{"formula": "K4Cu3CdF12", "sg": "Im-3m", "xc": "r2SCAN+U", "⟨q_Bader⟩(K) [e]": 0.90, "⟨q_Bader⟩(Cu) [e]": 1.46, "⟨q_Bader⟩(Cd) [e]": 1.51, "⟨q_Bader⟩(F) [e]": -0.79}
{"formula": "Ge4SSeTe2", "sg": "R3m", "case": "under an applied pressure of 3 GPa", "xc": "r2SCAN meta-GGA", "lowest zone-center optical phonon frequency (negative if imaginary) [1/cm]": 50.24}
{"formula": "GaN with an a-Si0.8Hf0.2O1.71N0.19 overlayer", "xc": "dielectric-dependent PBE0", "remark": "a learned potential made the glass", "calculated insulator band gap [eV]": 7.558}
{"formula": "Y2TiN3", "sg": "Cmmm", "xc": "r2SCAN meta-GGA", "ΔH_f [eV per atom]": -1.76}
{"formula": "Ba2SrV2O8", "sg": "R-3m", "xc": "OFR2", "ΔH_f [eV per atom]": -2.99}
{"formula": "NaSi17", "sg": "Fd-3m", "xc": "r2SCAN meta-GGA", "Si 3p PDOS at E_F (states/eV/Si atom)": 0.091}
{"formula": "CaFe6Ga6", "sg": "Immm", "xc": "r2SCAN+DMFT at 600 K with a fixed double counting", "magnetic-ion share of the DMFT DOS at the gap edge where that share is smaller (0 if gapless or if a wide band sets the gap) [%]": 0.00}
{"formula": "Na2MgThS4", "sg": "P2/m", "xc": "r2SCAN meta-GGA", "electron density-of-states effective mass [m₀]": 1.4, "conduction band effective density of states N_c at 300 K [cm^-3]": 4e+19, "E_CB2 − E_CB1 [eV]": 0.97, "valence-band hole effective mass [m₀]": 1.6, "hole DOS mass m_dh [m₀]": 2.8, "VB effective density of states at 300 K [cm^-3]": 1.2e+20}
{"formula": "Li2NaAuO", "sg": "P4/mmm", "xc": "SevenNet-l3i5+D3(BJ) (machine-learned potential)", "lowest zone-center optical phonon frequency (negative if imaginary) [1/cm]": 71.38}
{"formula": "Mg2AuAg", "case": "(110)-oriented film, ca. 9 Å thick, outermost silver exchanged for copper", "xc": "r2SCAN meta-GGA", "remark": "doubtful", "work function [eV]": 3.95}
{"formula": "Pr2ZrS5", "sg": "Pnma", "xc": "r2SCAN meta-GGA", "nearest-neighbour Zr–S distance [Å]": 2.56, "nearest-neighbour Pr–S distance [Å]": 2.92}
{"formula": "Sc4Cu2AuZn", "sg": "R-3m", "xc": "r2SCAN meta-GGA", "3d-projected electron count per Sc site in the occupied bands": 2.0, "mean energy of the filled scandium 3d states measured from the Fermi level [eV]": -1.92, "3d-projected electron count per Cu site in the occupied bands": 9.7, "mean energy of the filled copper 3d states measured from the Fermi level [eV]": -3.21, "5d-projected electron count per Au site in the occupied bands": 9.5, "mean energy of the filled gold 5d states measured from the Fermi level [eV]": -5.51}